Computed values

## Cs2NaYH6 (Fm-3m)
r2SCAN+U, at the ground state's structure results
estimated depth of the Ce³⁺ 5d level below the conduction band edge: 0.94 eV